First-principles data

crystal & symmetry & functional & result \\
\hline
cubic PbLa$_{2}$Li & Fm-3m & DFT (PBEsol) & unit cell volume 468.5 Å³; number of formula units Z 4 \\
filled skutterudite Ru$_{4}$CeP$_{12}$ & - & AM05 & unit-cell volume (34 atoms) 510.0 Å³; volume per atom 15.00 Å³ \\